Calculated properties

Formula; Space group; Case; Functional; Remark; Result
monoclinic GePbSe2Sn2Te2; Pm; +1.6% biaxial strain parallel to (001); rVV10; -; softest optical mode frequency at q = 0 (negative if unstable) 18.70 1/cm
rhombohedral HgIn4P4S; R3m; mobile holes (h⁺); r2SCAN with spin–orbit coupling; The undoped crystal's own electrons and holes change the coefficient by 10 μV/K or more up to 10¹⁸ per cm³ at 900 K, and the second set's often at heavier doping and lower temperature too. Those values hang on the gap, and on giving electrons and holes the same relaxation time. r2SCAN usually makes a gap too narrow. HSE06 gives these bands a gap of 1.16 eV; "thermopower at 600 K for a doping level of 1e+18 cm⁻³ 587 μV/K; thermopower at 600 K for a doping level of 1e+19 cm⁻³ 391 μV/K; thermopower at 600 K for a doping level of 1e+20 cm⁻³ 209 μV/K; thermopower at 600 K for a doping level of 1e+21 cm⁻³ 86 μV/K"
non-crystalline Si38Te21Se41; -; -; r2SCAN+rVV10; a learned potential made the glass; "dens. 3.624 g cm⁻³; tensile modulus 17.110 GPa; CN_avg 2.760; average bond length 2.373 Å; energy of formation -0.224 eV atom⁻¹"
corundum-type In2O3; R-3c; electrons; r2SCAN with spin–orbit coupling; -; "thermopower at 900 K for a doping level of 1e+18 cm⁻³ -427 μV/K; thermopower at 900 K for a doping level of 1e+19 cm⁻³ -235 μV/K; thermopower at 900 K for a doping level of 1e+20 cm⁻³ -85 μV/K"
AlP(111)A [F-43m] grown on Si3N4(0001) [P63/m]; -; -; r2SCAN+rVV10 with HSE06 band edges; -; "hole barrier from AlP into Si3N4 0.13 eV; electron barrier from Si3N4 into AlP -3.39 eV"
Sc3Si5/Si(001) interface, with Se segregation; -; -; r2SCAN with HSE06 band edges; this method failed its lab check; "φBn 0.05 eV; φBp 1.07 eV"
orthorhombic B4O7Zn; Cmcm; -; r²SCAN; -; calculated lowest direct bandgap 6.56 eV
orthorhombic CSi2Sn; Fmm2; -1.5% biaxial strain parallel to (010); r²SCAN; without LO-TO splitting; highest phonon wavenumber at q = 0 (without LO–TO splitting) 696 1/cm
GdReB2; Pnma; -; r2SCAN+rVV10; -; ΔEf -0.52 eV atom⁻¹
monoclinic CoF6Hf; C2/m; -; r2SCAN+U+rVV10 shifted to the HSE06 gap; -; "refractive index for 589 nm light polarised parallel to the b-axis 1.51; n(589 nm) at 37° from c 1.55; RI at 589 nm (vibration direction 50° from a) 1.58"
tetragonal Ag2Au9In; P4/mmm; -; r²SCAN; -; DOS at the Fermi level 0.28 per eV per atom
non-crystalline Si0.68Mg0.26B0.06O0.768N0.628; -; -; r2SCAN+rVV10; a learned potential made the glass; "harmonic specific heat at 500 K 1.00 J/(g K); harmonic specific heat at 600 K 1.07 J/(g K)"
TiSn4S9Se; Cm; sheet, 1 layer; PET-OMat-S+D3(BJ) (machine-learned potential); -; cleavage energy 0.33 J/m2
TiVN2; R-3m; -2.25% biaxial strain in the (0001) plane; PBEsol+DMFT; -; "max. long-lived d moment (PM state) 0.573 μ_B; largest unscreened (instantaneous) d-shell local moment 1.866 μ_B; quasiparticle mass enhancement 1/Z 1.597"
cubic Al16Co7Sc6; Fm-3m; -; r²SCAN; -; number of interstitial electrons per formula unit 0.02
monoclinic Pb3S2Se; C2/c; -1.6% biaxial strain parallel to (001); PBEsol; without LO-TO splitting; highest phonon wavenumber at q = 0 (without LO–TO splitting) 213 1/cm
orthorhombic ordered Mg2.5Zn0.5N2; Pmmn; -; r²SCAN; -; net magnetization 0.00 μB/atom
monoclinic Na2PuSe6U2; C2/m; -; r2SCAN+rVV10; -; "Na-site Vzz -0.052 ×10²¹ V/m²; asymmetry parameter of the electric field gradient at Na 0.72; size of the Na NMR quadrupolar coupling CQ 0.131 MHz; highest nuclear quadrupole resonance frequency of sodium 0.071 MHz"
tetragonal CaRu2Ta; P4/mmm; -; r²SCAN; -; bulk modulus B 138 GPa
orthorhombic CuSc2Tm; Pnma; -; r²SCAN; -; DOS at the Fermi level 0.79 per eV per atom
fluorite-type PtAl2; Fm-3m; Lu substituting for Pt, 1 in 16; PBEsol; -; energy of substitution 3.10 eV
rhombohedral Fe3Ge2 (10-11); R-3m; -; r²SCAN; -; E_vac − EF 4.63 eV
SmTbNBr3; C2/m; -; HSE06; 4f levels left out; calculated energy band gap 2.72 eV
tetragonal Mg5O6Zn; P4/mmm; at a pressure of 4.5 GPa; HSE06+BSE; -; refractive index at λ = 589 nm from the Bethe–Salpeter equation 1.895